{"compound": "monoclinic NSbZn", "space_group": "No. 8", "method": "r²SCAN+rVV10", "enthalpy of formation [eV atom⁻¹]": 0.05}
{"compound": "rhombohedral P₂S₆Sn", "space_group": "No. 146", "method": "r2SCAN", "n (E ⊥ c)": 2.642, "n (E ∥ c)": 2.165}
{"compound": "Mg16TeSe12S3", "space_group": "P63/mmc", "method": "r2SCAN", "theoretical E_gap [eV]": 2.95}
{"compound": "monoclinic CoCu₂La₈", "space_group": "No. 12", "method": "r2SCAN", "EFG V_zz (Co) [×10²¹ V/m²]": -6.31, "asymmetry parameter η of the Co EFG tensor": 0.52, "absolute value of the nuclear quadrupole coupling constant of cobalt [MHz]": 64.1, "highest ν_NQR(Co) [MHz]": 13.4, "EFG V_zz (Cu) [×10²¹ V/m²]": -3.42, "asymmetry parameter η of the Cu EFG tensor": 0.59}
{"compound": "monoclinic Au₂LaO₄", "space_group": "No. 15", "method": "r2SCAN", "elastic stiffness constant C46 [GPa]": -8.9}
{"compound": "majindeite (Mg₂Mo₃O₈)", "system": "free holes", "method": "HSE06 + spin-orbit coupling", "remark": "The holes are so heavy that they may hop rather than move in bands, which the calculation assumes", "maximum S²σ/τ at room temperature [×10¹⁰ W/(m K² s)]": 19, "maximum S²σ/τ at 600 K [×10¹⁰ W/(m K² s)]": 23, "maximum S²σ/τ at 900 K [×10¹⁰ W/(m K² s)]": 25}
{"compound": "monoclinic BaMn₂O₁₄Si₄Sr₂", "space_group": "No. 5", "method": "r²SCAN+U", "elastic stiffness constant C46 [GPa]": 4.4}
{"compound": "HfO₈Ti₂V", "system": "(001)-oriented film, roughly 10 angstroms thick, using the ordered phase's crystallographic axes", "method": "HISS", "maximum site-projected spin moment [Bohr magnetons]": 0.851}
{"compound": "tetragonal Cl₆K₂LiSc", "space_group": "No. 87", "system": "cesium incorporated on the potassium sublattice, on 1 of 10 sublattice sites", "method": "r2SCAN", "cell parameter a [angstrom]": 6.991, "lattice parameter c [angstrom]": 10.26, "average distance from the dopant site to its 8 nearest neighbors [angstrom]": 3.484, "change in average atomic volume [%]": 1.228}
{"compound": "tetragonal Al₃CuNi₂(110) surface", "space_group": "No. 123", "system": "film thickness 6.1 Å", "method": "SevenNet-l3i5 (machine-learned potential)", "surface energy γ [J/m^2]": 1.45}
{"compound": "Nb(110) [Im3̄m] contact to Si₃N₄(101̄0) [P31c]", "method": "r²SCAN+rVV10 with HSE06 band edges", "remark": "this method failed a lab check: a barrier's change between two metals on one substrate", "Schottky barrier height for electrons [eV]": 3.66, "Schottky barrier height for holes [eV]": 2.48}
{"compound": "rhombohedral CuNi₆S₈", "space_group": "No. 148", "method": "r2SCAN", "DOS(E_F) [per eV per atom]": 0.31}
{"compound": "umbite (K₂ZrSi₃O₉·H₂O)", "method": "r2SCAN", "3p-projected electron count per Si site in the occupied bands": 0.9, "silicon 3p band centre (filled states only, valence band top at zero) [eV]": -3.89, "2p-projected electron count per O site in the occupied bands": 5.1, "oxygen 2p band centre (filled states only, valence band top at zero) [eV]": -2.17}
{"compound": "orthorhombic MnRuV₄", "space_group": "No. 65", "method": "r²SCAN + spin-orbit coupling", "magnetic anisotropy energy density [MJ/m³]": 0.19, "MCA energy [meV per magnetic atom]": 0.018}
{"compound": "monoclinic Au₆GaSb₂", "space_group": "No. 12", "method": "r2SCAN", "free-carrier plasma frequency [eV]": 4.56, "root mean square (RMS) electron velocity on the Fermi surface [×10⁵ m/s]": 7.22, "ρλ [×10⁻¹⁶ Ω m²]": 18.3, "minimum plasma energy ħω_p [eV]": 4.27, "max. plasma freq. [eV]": 4.92, "ρ_0λ along the best axis [×10⁻¹⁶ Ω m²]": 16.3}
{"compound": "CaMg2PAs", "space_group": "P3m1", "method": "vdW-DF3-opt1", "frequency of the lowest Γ-point optical mode (negative values denote imaginary frequencies) [cm-1]": 134.7}
{"compound": "tetragonal C₃N₃NbTi₅", "space_group": "No. 99", "method": "PBEsol", "frequency of the lowest Γ-point optical mode (negative values denote imaginary frequencies) [cm-1]": 131.3, "ρ_ph(300 K) in the ab plane [μΩ·cm]": 20.25, "phonon-limited electrical resistivity ρ_c at room temperature [μΩ·cm]": 23.59, "λ_e-ph": 0.610, "electronic mean free path ℓ at room temperature [nm]": 4.838}
{"compound": "F-43m GaSb(110) on Pm-3m Ca3SnO(110)", "method": "r²SCAN+rVV10 with HSE06 band edges", "hole barrier from the film into the substrate [eV]": -0.313, "electron barrier from the substrate into the film [eV]": 0.0606}
{"compound": "SrCa2BiN", "space_group": "P4/mmm", "method": "r²SCAN+rVV10", "valence-band hole effective mass within the ab plane [m_e]": 0.47, "hole effective mass along c [m_e]": 0.13}
{"compound": "monoclinic MnS₂Sc₂Se₂", "space_group": "No. 8", "method": "r2SCAN", "elastic stiffness constant C44 [GPa]": 41.5, "elastic stiffness constant C55 [GPa]": 40.4, "elastic stiffness constant C66 [GPa]": 22.5, "elastic stiffness constant C15 [GPa]": 0.1, "elastic stiffness constant C25 [GPa]": 1.2, "elastic stiffness constant C35 [GPa]": -0.9}
{"compound": "monoclinic CdCuGaS₃", "space_group": "No. 8", "system": "+3% (001) biaxial strain", "method": "PET-OMAD-S (machine-learned potential)", "frequency of the lowest Γ-point optical mode (negative values denote imaginary frequencies) [cm-1]": 62.02}
{"compound": "trigonal BiCuGe", "space_group": "No. 156", "method": "PET-OMat-S (machine-learned potential)", "bulk modulus [GPa]": 46}
{"compound": "Cu4Au3Ge", "space_group": "P4/mmm", "method": "r2SCAN", "Cu 3d projected DOS at the Fermi level (states/eV per Cu atom)": 0.10, "Au 5d projected DOS at the Fermi level (states/eV per Au atom)": 0.076, "Ge 4s projected DOS at the Fermi level (states/eV per Ge atom)": 0.096, "Ge 4p projected DOS at the Fermi level (states/eV per Ge atom)": 0.35}
{"compound": "tetragonal NRhSr", "space_group": "No. 131", "method": "r2SCAN", "elastic stiffness constant C11 [GPa]": 318, "elastic stiffness constant C12 [GPa]": 51.0, "elastic stiffness constant C13 [GPa]": 51.3, "elastic stiffness constant C33 [GPa]": 119, "elastic stiffness constant C44 [GPa]": 34.9, "elastic stiffness constant C66 [GPa]": 27.1}
{"compound": "In3AlP3As", "space_group": "Cm", "system": "+1.2% biaxial strain in the (010) plane", "method": "HSE06@PBE", "theoretical E_g^dir [eV]": 1.386}
{"compound": "monoclinic Cs₄O₇V₂", "space_group": "No. 12", "method": "r²SCAN shifted to the HSE06 gap", "direct absorption edge (α = 1 μm⁻¹) [eV]": 5.17, "theoretical offset of the absorption onset above the band gap [eV]": 0.03, "direct absorption edge (α = 10 μm⁻¹) [eV]": 5.29, "direct absorption coefficient at 589 nm [per μm]": 0.00, "ideal solar cell efficiency for a 0.5 μm thick absorber with direct absorption only [%]": 0.0}
{"compound": "monoclinic BaO₁₁P₄", "space_group": "No. 14", "method": "r2SCAN", "remark": "without LO-TO splitting", "maximum zone-center phonon frequency (no LO-TO splitting) [cm-1]": 1375}
{"compound": "tetragonal Ag₂HfTe₄Zn", "space_group": "No. 121", "method": "PBEsol", "frequency of the lowest Γ-point optical mode (negative values denote imaginary frequencies) [cm-1]": 27.47}
{"compound": "triclinic Ge₂MgO₅", "space_group": "No. 2", "system": "germanium-on-magnesium antisite defect", "method": "r²SCAN with HSE06 band edges", "remark": "further charges may be stable", "ZPL (h⁺ capture at q = 0) [eV]": 3.11, "d_FC (hole capture, initial charge state 0) [eV]": 1.31, "mean phonon energy E_ph for capture of a hole by the 0 charge state [meV]": 59, "lower bound on the Huang–Rhys factor S for hole capture in charge state 0": 22.2, "classical energy barrier for hole capture by multiphonon emission at charge 0 [eV]": 0.62, "vertical emission energy for radiative hole capture by the 0 state [eV]": 1.80}
{"compound": "hexagonal Mo₂Te₆W", "space_group": "No. 187", "method": "r²SCAN+rVV10", "enthalpy of formation [eV atom⁻¹]": -0.22}
{"compound": "monoclinic FSeZn", "space_group": "No. 5", "method": "r²SCAN + spin-orbit coupling", "E_g (r2SCAN+SOC) [eV]": 1.75}
{"compound": "monoclinic F₅Gd₃OS", "space_group": "No. 6", "method": "r2SCAN", "theoretical smallest direct gap [eV]": 3.47}